| Compound | Symmetry | System | Method | Remark | Result |
|---|---|---|---|---|---|
| NSn2Y4 | I4/mmm | - | PET-OMAD-S (machine-learned potential) | - | shear modulus (Hill average) 44.28 GPa; Young's modulus (Hill average) 111.6 GPa; elastic constant C11 157.2 GPa; elastic constant C12 36.56 GPa; elastic constant C13 41.88 GPa; elastic constant C33 143.2 GPa |
| Ag2AsNaO4(100) | I-42m | film 7.4 angstroms in thickness | HISS | - | computed band gap 2.7 eV |
| O8SnTh3 | P2/c | - | DFT-r2SCAN | - | energy of formation -3.6 eV/atom |
| melt-quenched amorphous Hf0.61Ba0.39O0.739N0.581 | - | - | r²SCAN+rVV10 | a learned potential made the glass | density 7.59 g/cm³ |
| BNa2RbS3 | Pmmn | - | r²SCAN+rVV10 | - | electron density of states mass 3.2 m_e; effective density of conduction states at 300 K 1.5e+20 per cm³; distance to the next conduction band 0.00 eV; hole mass 1.2 m_e; hole density of states mass 1.6 m_e; effective density of valence states at 300 K 5.1e+19 per cm³ |
| Ag3In4SnSr2 | P-4m2 | 119Sn Mössbauer effect | DFT-r2SCAN | - | isomer shift against CaSnO3 or SnO2 (Sn) 2.07 mm/s; quadrupole splitting (Sn) 0.56 mm/s; field gradient Vzz (Sn) -6.75 ×10²¹ V/m²; field gradient's asymmetry (Sn) 0.00 |
| B2Co3Nb2 | C2/m | - | DFT-r2SCAN | - | elastic constant (C44) 180 GPa; elastic constant (C55) 144 GPa; elastic constant (C66) 201 GPa; elastic constant (C15) 13.5 GPa; elastic constant (C25) 18.7 GPa; elastic constant (C35) -0.3 GPa |
| AsSeY2 | P4/mmm | - | DFT-r2SCAN | - | field gradient Vzz (As) 0.88 ×10²¹ V/m²; field gradient's asymmetry (As) 0.00; quadrupole coupling size (As) 6.61 MHz; highest NQR line (As) 3.30 MHz; field gradient Vzz (Se) -1.57 ×10²¹ V/m²; field gradient's asymmetry (Se) 0.00 |
| Al2F12Pb3 | P21/c | - | r²SCAN shifted to the HSE06 gap + spin-orbit coupling | - | onset of direct absorption at 1 per μm 6.13 eV; computed onset above band gap 0.04 eV; onset of direct absorption at 10 per μm 6.22 eV; direct absorption at 589 nm 0.00 per μm; efficiency of an ideal solar cell 0.5 μm thick by direct absorption 0.0 % |
| Fe2Al3Si3 | P21/c | neutral Al vacancy, site 4e at 0.49 0.05 0.17, Al-rich | DFT-r2SCAN | ends as Si on Al's site beside a vacancy of Si | defect formation energy 1.0 eV |
| amorphous Hf42Ti31Al15Zr12 oxide | - | - | r²SCAN+rVV10 | a learned potential made the glass | mean Born charge (Al) 3.13 e; mean Born charge (Hf) 5.11 e; mean Born charge (O) -2.45 e; mean Born charge (Ti) 4.81 e; mean Born charge (Zr) 5.22 e |
| Pd3W | Pm-3m | - | DFT-PBEsol | - | density 14.24 g/cm³; mean distance to the nearest neighbour 2.747 Å; lattice constant a 3.886 Å; mean distance from the W site to its 12 nearest neighbours 2.747 Å |
| Ag3SbTe3 | R-3 | - | r²SCAN+rVV10 shifted to the HSE06 gap | - | refractive index at 589 nm (across c) 4.52; refractive index at 589 nm (along c) 5.46 |
| Ir2RhTa | P4/mmm | keeping the TaRhNi2 lattice | DFT-HSE06 | - | density of states within about 0.2 eV of the Fermi level 0.223 states/eV per atom; mean Fermi velocity 8.979 10⁵ m/s |
| wurtzite GaN | P63mc | Be on Ga's site next to Mg on Ga's site | DFT-r2SCAN | - | lowest energy found relative to the nearest pair (charge -2, 4.5 Å apart) -0.14 eV |
| melt-quenched amorphous Hf16.67Si16.67O66.67 | - | substitutional In on the Si site | DFT-HSE06 | this method missed its lab check; a learned potential made the glass; often inside a band | standard deviation over sites of the vertical level above valence band (charge -2 to -3) 0.45 eV |
| As2Eu2KRb | P4mm | - | r²SCAN+rVV10 | - | net moment 2.3 μB/atom |
| Au3Cu4Ge | P4/mmm | - | DFT-r2SCAN | - | interband ε2 (3 eV) 9.3; interband ε2 (5 eV) 6.2 |
| Zr2AuIn | Pmmm | - | DFT-r2SCAN | - | nearest neighbours (Zr–Zr) 2.93 Å; nearest neighbours (Zr–Au) 3.03 Å; nearest neighbours (Au–In) 3.06 Å |
| BrCdO4Re | C2/m | - | r²SCAN + spin-orbit coupling | - | valence spin splitting 0.00 meV; valence spin splitting coefficient α 0.00 eV Å; conduction spin splitting 0.00 meV; conduction spin splitting coefficient α 0.00 eV Å |
| Cs2KPo4Ta | I-42m | - | r²SCAN+rVV10 | - | electron mass (in the ab plane) 0.77 m_e; electron mass (along c) 1.2 m_e |
| Ga6Sc | P4/nbm | - | DFT-r2SCAN | - | states at the Fermi level per eV per atom of its element (Sc 3d) 0.37; states at the Fermi level per eV per atom of its element (Ga 4s) 0.029; states at the Fermi level per eV per atom of its element (Ga 4p) 0.12 |
| Ge7Ni8Si | R3 | - | PET-OMat-S (machine-learned potential) | - | energy of formation -0.2 eV/atom |
| melt-quenched amorphous C81H19 (at.%, ρ = 3.125 g/cm³) | - | - | r²SCAN+rVV10 | a learned potential made the glass; the glass is under strong stress | harmonic heat capacity (100 K) 0.0476 J/(g K); harmonic heat capacity (150 K) 0.144 J/(g K); harmonic heat capacity (200 K) 0.282 J/(g K); harmonic heat capacity (250 K) 0.447 J/(g K); harmonic heat capacity (300 K) 0.624 J/(g K); harmonic heat capacity (400 K) 0.967 J/(g K) |